Calculated properties

When trigonal KTlTcBr6 (No. 163) is calculated with r2SCAN+rVV10, the electron effective mass is 7.80 m_e.
When Na2MnIn2O6 (C2/m) is calculated with r2SCAN+U, the electron effective mass is 7.20 m_e.
We ran r2SCAN on AlNbO4 (Cmmm) and found that its electron effective mass is 0.92 m_e.
We ran r2SCAN+rVV10 on monoclinic Sb2XeF12 (No. 4) and found that its electron effective mass is 5.80 m_e.
We ran r2SCAN+rVV10 on Cu3NbTe2Se2 (Cmm2) and found that its electron effective mass is 1.00 m_e.
When Ga3Al2AsSb4 (Imm2) is calculated with AM05 (remark: doubtful: the gap is so narrow that the bands may be inverted), the electron effective mass is 0.03 m_e.
We ran r2SCAN on trigonal K2Al2As2O7 (No. 164) and found that its electron effective mass is 1.10 m_e.
We ran GLLB-SC on trigonal NaLiZnTe2 (No. 156) (+3% equibiaxial strain in (0001), other strain components zero) and found that its electron effective mass is 0.14 m_e.
When orthorhombic EuIn2Se2S2 (No. 66) is calculated with r2SCAN+rVV10, the electron effective mass is 0.38 m_e.
When cubic Ba2PdThO6 (No. 225) is calculated with r2SCAN, the electron effective mass is 0.58 m_e.
When CuAl3As2Se2 (P-4m2) is calculated with v2-sregTM (remark: doubtful), the electron effective mass is 0.47 m_e.
When trigonal CsHgSbCl6 (No. 149) is calculated with r2SCAN, the electron effective mass is 1.34 m_e.
We ran r2SCAN on cubic BaLu2O4 (No. 227) and found that its electron effective mass is 0.41 m_e.
When triclinic AgS3Br (No. 2) is calculated with r2SCAN+rVV10, the electron effective mass is 0.96 m_e.
When monoclinic C38H22 (No. 14) is calculated with LDA (remark: doubtful: the result may have an error that comes from the set-up or the analysis), the electron effective mass is 3.20 m_e.
When monoclinic MgV2Br6 (No. 12) is calculated with rVV10 (remark: not the ground state), the electron effective mass is 1.41 m_e.
We ran r2SCAN+rVV10 on orthorhombic Rb2CuTaS4 (No. 70) and found that its electron effective mass is 2.70 m_e.
When orthorhombic Cd3BeO4 (No. 31) is calculated with r2SCAN, the electron effective mass is 0.21 m_e.
When rhombohedral KRhTe2 (No. 166) is calculated with r2SCAN+rVV10, the electron effective mass is 0.28 m_e.
We ran r2SCAN+U on monoclinic CaMnO2 (No. 11) and found that its electron effective mass is 0.40 m_e.
We ran r2SCAN on monoclinic Ba5Ge2N6 (No. 15) and found that its electron effective mass is 0.41 m_e.
When rhombohedral KIn3Cr2O8(OH)6 (No. 166) is calculated with r2SCAN, the electron effective mass is 7.10 m_e.
When tetragonal CaC4Se4 (No. 141) is calculated with LDA (remark: doubtful), the electron effective mass is 0.63 m_e.
We ran r2SCAN+D3(BJ) on trigonal Hf2SnS2Se4 (No. 156) and found that its electron effective mass is 0.46 m_e.